{"compound": "TaMoCN", "space_group": "P3m1", "method": "SevenNet-l3i5 (machine-learned potential)", "volume of the unit cell (4 atoms) [Å³]": 44.29}
{"compound": "CaRh2B2", "space_group": "Fddd", "method": "r2SCAN+SOC", "volume of the unit cell [Å³]": 574.5, "number of atoms in the cell": 40}
{"compound": "ZrWV2", "space_group": "Fm-3m", "method": "MACE-MPA-0 (machine-learned potential)", "unit cell volume [Å³]": 258.6, "number of formula units Z": 4, "volume per atom [Å³]": 16.16}
{"compound": "Ta48PdSi15", "space_group": "P1", "method": "r2SCAN", "volume of the conventional unit cell (64 atoms) [Å³]": 1078, "volume per atom [Å³]": 16.84}
{"compound": "Zr2Ta2WC5", "space_group": "C2/m", "method": "PBEsol", "unit cell volume (Z = 2) [Å³]": 227.8}
{"compound": "GdCrTeO6", "space_group": "P-31c", "method": "r2SCAN+U", "unit-cell volume (18 atoms) [Å³]": 226.3}
{"compound": "NiAs-type NiTe", "space_group": "P63/mmc", "method": "PBEsol", "unit cell volume [Å³]": 70.75, "number of formula units Z": 2, "volume per atom [Å³]": 17.69}
{"compound": "AuCuSnBi", "space_group": "P3m1", "method": "PBEsol", "cell volume V [Å³]": 87.00, "number of formula units Z": 1}
{"compound": "Y4NiAl", "space_group": "P21/m", "method": "r2SCAN", "cell volume (12 atoms) [Å³]": 306.7}
{"compound": "cryolite-type Na3CuF6", "space_group": "P21/c", "method": "r2SCAN+U", "volume of the unit cell (Z = 2) [Å³]": 238.6, "volume per atom [Å³]": 11.93}
{"compound": "Mg3S2Se", "space_group": "Imm2", "method": "LDA", "conventional cell volume (12 atoms) [Å³]": 283.1}
{"compound": "PbTi2O5", "space_group": "Pmmn", "method": "r2SCAN", "unit cell volume [Å³]": 220.0, "number of formula units Z": 2}
{"compound": "Pd6Ag2S", "space_group": "Fm-3m", "method": "r2SCAN", "volume of the conventional unit cell [Å³]": 577.4, "number of formula units Z": 4, "volume per atom [Å³]": 16.04}
{"compound": "K6CSe", "space_group": "P-6m2", "method": "PET-MAD-S 1.6 (machine-learned potential)", "volume of the conventional unit cell (8 atoms) [Å³]": 273.2}
{"compound": "TiVO4", "space_group": "Pmn21", "method": "PBEsol", "unit-cell volume (12 atoms) [Å³]": 130.4, "volume per atom [Å³]": 10.87}
{"compound": "CsKNb2O6", "space_group": "P4/mmm", "method": "PBEsol", "unit-cell volume [Å³]": 132.2, "number of formula units Z": 1}
{"compound": "NaLi3TiS4", "space_group": "P-43m", "method": "r2SCAN", "unit cell volume (Z = 1) [Å³]": 205.2, "volume per atom [Å³]": 22.80}
{"compound": "tetragonal Na3SbS4", "method": "r2SCAN", "cell volume V [Å³]": 373.1, "number of formula units Z": 2}
{"compound": "CaYAlSi", "space_group": "Amm2", "method": "PBEsol", "unit cell volume (Z = 2) [Å³]": 189.6}
{"compound": "Ga2Ge2As", "space_group": "I41/amd", "method": "r2SCAN", "cell volume (20 atoms) [Å³]": 459.0}
{"compound": "half-Heusler ScRhTe", "method": "HSE06", "volume of the unit cell [Å³]": 244.6, "number of atoms in the cell": 12, "volume per atom [Å³]": 20.38}
{"compound": "kappa-Co3AlC", "space_group": "Pm-3m", "method": "PBEsol", "conventional cell volume [Å³]": 49.82, "number of atoms in the cell": 5, "volume per atom [Å³]": 9.964}
{"compound": "Pt7Cu", "space_group": "Fm-3m", "method": "LDA", "cell volume (32 atoms) [Å³]": 458.0}
{"compound": "CaPd5Sn3", "space_group": "Cmcm", "method": "r2SCAN", "unit cell volume [Å³]": 750.2, "number of formula units Z": 4}